Calculated properties

With GGA-PBEsol, we obtain for Co6IrGe4 [P3m1, #156] (remark: another spin order may be lower) a total magnetic moment per formula unit of 3.72 μB. Calculations on BaSrMg2Ta2N6 [P21/m] with r²SCAN yield a total magnetic moment per formula unit of 0.00 μB. Calculations on Mg3Ni3MnO8 [R-3m, #166] with PBE+U yield a total magnetic moment per formula unit of 3.0 μB. Calculations on NaLiBeF4 [P63] with r²SCAN yield a total magnetic moment per formula unit of 0.00 μB. Calculations on BaSm2PdO5 [P4/mbm] with r²SCAN (remark: 4f moments left out) yield a total magnetic moment per formula unit of 0.00 μB. With r²SCAN, we obtain for Ti2VPd [P42/mmc, #131] a total magnetic moment per formula unit of 0.00 μB. With r²SCAN, we obtain for La7As8 [R-3] a total magnetic moment per formula unit of 0.00 μB. With r2SCANh, we obtain for B2 RuGa [Pm-3m, #221] a total magnetic moment per formula unit of 0.4 μB. With r²SCAN, we obtain for VTc2Rh [Pmm2, #25] a total magnetic moment per formula unit of 0.00 μB. Calculations on V2TiReS8 [Pmm2, #25] with PBEsol+SOC (remark: another spin order may be lower) yield a total magnetic moment per formula unit of 1.13 μB. With r²SCAN, we obtain for Ca3Pd7B2 [R-3m, #166] a total magnetic moment per formula unit of 0.00 μB. Calculations on La2CoNiO6 [R-3, #148] with AM05 yield a total magnetic moment per formula unit of 1.96 μB. With r²SCAN, we obtain for Ce3Rh2Ge7 [C2/m] (remark: the magnetic order is undecided) a total magnetic moment per formula unit of 1.69 μB. Calculations on BaAl3 [P63/mmc] with r²SCAN yield a total magnetic moment per formula unit of 0.00 μB. With r²SCAN, we obtain for CuAl [Pnma, #62] a total magnetic moment per formula unit of 0.00 μB. Calculations on La2Ni3RuAs4 [P-4m2, #115] with r²SCAN yield a total magnetic moment per formula unit of 0.68 μB. With HSE, we obtain for cerussite (PbCO3) [Pnma] a total magnetic moment per formula unit of 0.00 μB. With r²SCAN, we obtain for YRu2Zn20 [Fd-3m] a total magnetic moment per formula unit of 0.00 μB. Calculations on CuVO3 [R32, #155] with GGA-PBE yield a total magnetic moment per formula unit of 0.00 μB. With r²SCAN, we obtain for KSrGeF7 [C2, #5] a total magnetic moment per formula unit of 0.00 μB. Calculations on NaBeN [P63/mmc, #194] with r²SCAN yield a total magnetic moment per formula unit of 0.00 μB. Calculations on Sr3MnRuO6 [R-3c, #167] with r²SCAN (remark: another spin order may be lower) yield a total magnetic moment per formula unit of 3.00 μB. With GGA-PBEsol, we obtain for La3TiAl2O9 [P4/mmm, #123] (remark: another spin order may be lower) a total magnetic moment per formula unit of 0.69 μB. With r²SCAN, we obtain for BaSc4GeN3 [Cmcm, #63] a total magnetic moment per formula unit of 0.88 μB.